First-principles data

Crystal & Space group & Functional & Result \\
\hline
HgMo7Si14N28 & P-6m2 & DFT (r2SCAN) & volume of the conventional unit cell 542.5 Å³; number of formula units Z 1 \\
Cd2GaNO2 & Cmc21 & SevenNet-l3i5 (machine-learned potential) & volume of the conventional unit cell (Z = 4) 359.6 Å³ \\
hexagonal Ti$_3$Mo$_3$Ge$_2$Si & P$\bar{6}$2m & DFT (PBEsol) & volume of the conventional unit cell 136.0 Å³; number of atoms in the cell 9 \\
monoclinic Ti$_2$GeSiO$_8$ & C2 & DFT (r2SCAN) & volume of the conventional unit cell 484.5 Å³; number of formula units Z 2 \\
monoclinic Mg$_5$ZnO$_6$ & C2/m & CHGNet 0.3.0 (machine-learned potential) & volume of the conventional unit cell 233.6 Å³; number of atoms in the cell 24 \\
monoclinic Na$_2$TaNbO$_6$ & C2 & DFT (r2SCAN) & volume of the conventional unit cell 268.9 Å³; number of atoms in the cell 20 \\
rhombohedral CsNi$_4$Sb$_2$ & R$\bar{3}$m & DFT (r2SCAN) & volume of the conventional unit cell (hexagonal axes) 432.2 Å³; number of formula units Z 3; volume per atom 20.58 Å³ \\
monoclinic CuBi & P2$_1$/c & optB86b-vdW & volume of the conventional unit cell 758.4 Å³; number of atoms in the cell 32; volume per atom 23.70 Å³ \\
triclinic CuAgBiO$_4$ & P$\bar{1}$ & DFT (PBEsol) & volume of the conventional unit cell (Z = 2) 172.2 Å³ \\
orthorhombic Ag$_5$CdSn$_2$ & Pmm2 & PET-MAD-S 1.6 (machine-learned potential) & volume of the conventional unit cell (Z = 1) 155.4 Å³; volume per atom 19.42 Å³ \\
monoclinic Cd$_2$Hg$_8$Se$_3$STe$_6$ & Pm & Stillinger-Weber (force field) & volume of the conventional unit cell 621.5 Å³; number of formula units Z 1; volume per atom 31.08 Å³ \\
marcasite-type RuSb$_2$ & - & SCAN+rVV10 & volume of the conventional unit cell 126.4 Å³; number of atoms in the cell 6 \\
U2OsAl3 & P63/mmc & DFT (r2SCAN) & volume of the conventional unit cell 226.1 Å³; number of atoms in the cell 12 \\
cubic CdTiO$_3$ & - & DFT (LDA) & volume of the conventional unit cell (5 atoms) 55.11 Å³; volume per atom 11.02 Å³ \\
tetragonal Zn$_3$SnAs$_2$Te$_2$ & P$\bar{4}$m2 & r²SCAN+rVV10 & volume of the conventional unit cell (Z = 1) 211.7 Å³; volume per atom 26.46 Å³ \\
SrHOBr & P63mc & MACE-MPA-0 (machine-learned potential) & volume of the conventional unit cell 166.4 Å³; number of atoms in the cell 8 \\
cuprite-type Ag$_2$O & - & DFT (PBEsol) & volume of the conventional unit cell 104.1 Å³; number of formula units Z 2 \\
tetragonal LaZnGa$_2$Ge & I4mm & DFT (r2SCAN) & volume of the conventional unit cell (10 atoms) 201.6 Å³ \\
LaNiZn & P-62m & DFT (r2SCAN) & volume of the conventional unit cell (Z = 3) 177.6 Å³; volume per atom 19.73 Å³ \\
monoclinic Ag$_2$ZnSnS$_4$ & Pm & r²SCAN+rVV10 & volume of the conventional unit cell (Z = 1) 163.8 Å³ \\
monoclinic In$_2$AlPN$_4$ & Pm & DFT (r2SCAN) & volume of the conventional unit cell 111.0 Å³; number of atoms in the cell 8 \\
tetragonal Cs$_2$VF$_2$Br$_4$ & I4/mmm & hybrid DFT (HSE06) & volume of the conventional unit cell 623.9 Å³; number of formula units Z 2 \\
CsLaCdS3 & Cmcm & hybrid DFT (HSE06) & volume of the conventional unit cell 763.2 Å³; number of formula units Z 4 \\
monoclinic TaV$_3$Fe$_4$P$_4$ & Pm & DFT (PBEsol) & volume of the conventional unit cell (Z = 1) 138.6 Å³ \\
orthorhombic Ba$_3$Zn$_2$Sn$_7$ & Cmmm & DFT (r2SCAN) & volume of the conventional unit cell 715.0 Å³; number of formula units Z 2 \\
triclinic KGaGeSe$_3$S & P1 & PBEsol+D3(BJ) & volume of the conventional unit cell 187.4 Å³; number of formula units Z 1 \\
monoclinic CoFO$_{4}$Se & C2/c & PBE+U & volume of the conventional unit cell 367.1 Å³; number of formula units Z 4 \\
cristobalite-type GeO$_2$ & P4$_1$2$_1$2 & r²SCAN+D3(BJ)-ATM & volume of the conventional unit cell (Z = 4) 171.7 Å³ \\
Nb5Ge3 & I4/mcm & DFT (r2SCAN) & volume of the conventional unit cell 537.9 Å³; number of atoms in the cell 32 \\
CaNi5Ge2 & Immm & DFT (r2SCAN) & volume of the conventional unit cell 222.1 Å³; number of atoms in the cell 16; volume per atom 13.88 Å³ \\
monoclinic Sc$_6$AsP$_2$Sb$_3$ & C2/m & HSEsol+SOC & volume of the conventional unit cell (Z = 2) 514.9 Å³ \\
monoclinic Sr$_3$MgZr$_4$(AsO$_4$)$_8$ & Cm & r²SCANh & volume of the conventional unit cell 1391 Å³; number of atoms in the cell 96; volume per atom 14.49 Å³ \\